With PET-OMat-S (machine-learned potential), we obtain for Ti2FeH2 (space group I4/mmm) a volume of the unit cell of 95.65 Å³, a number of formula units Z of 2 and a volume per atom of 9.565 Å³.
Calculations on Nb2MoO8 (space group P1, No. 1) with SevenNet-l3i5 (machine-learned potential) yield a volume of the unit cell (11 atoms) of 162.1 Å³.
Calculations on La3YS6 (space group P3m1, No. 156) with PET-OMAD-S (machine-learned potential) yield a volume of the unit cell of 251.9 Å³ and a number of formula units Z of 1.
Calculations on MgPbS2 (space group Pmc2_1, No. 26) with PBEsol yield a volume of the unit cell (Z = 2) of 213.4 Å³.
Calculations on CrGe2 (space group I4/mmm) with PBEsol yield a volume of the unit cell (6 atoms) of 80.76 Å³.
Calculations on TaSiC2 (space group R3m, No. 160) with AM05 yield a volume of the unit cell (hexagonal axes, 12 atoms) of 145.5 Å³ and a volume per atom of 12.12 Å³.
With r2SCAN+rVV10, we obtain for CsMgFeSe3 (space group Cmcm, No. 63) a volume of the unit cell (Z = 4) of 666.5 Å³ and a volume per atom of 27.77 Å³.
Calculations on In2Al2N3As (space group Cmm2, No. 35) with PBEsol yield a volume of the unit cell of 245.5 Å³ and a number of formula units Z of 2.
Calculations on BiScO3 (space group Pm-3m, No. 221) with PBE yield a volume of the unit cell of 67.56 Å³ and a number of atoms in the cell of 5.
With r²SCAN, we obtain for GaO (space group C2/m, No. 12) a volume of the unit cell of 601.9 Å³ and a number of atoms in the cell of 48.
Calculations on Er3Tl (space group Pnma, No. 62) with r²SCAN yield a volume of the unit cell (Z = 4) of 480.3 Å³ and a volume per atom of 30.02 Å³.
With r²SCAN, we obtain for CsBaI3 (space group Cmcm, No. 63) a volume of the unit cell of 1060 Å³, a number of formula units Z of 4 and a volume per atom of 52.98 Å³.
With HSEsol, we obtain for AgCuHgPbTe4 (space group I-4, No. 82) a volume of the unit cell of 505.3 Å³ and a number of formula units Z of 2.
With PBEsol, we obtain for InAg3O2 (space group Cmme) a volume of the unit cell of 431.3 Å³, a number of atoms in the cell of 24 and a volume per atom of 17.97 Å³.
Calculations on cubic perovskite SrZrO3 with LDA yield a volume of the unit cell (5 atoms) of 68.89 Å³.
Calculations on dolomite-type MgSn(BO3)2 with r²SCAN yield a volume of the unit cell (hexagonal axes) of 287.7 Å³, a number of formula units Z of 3 and a volume per atom of 9.590 Å³.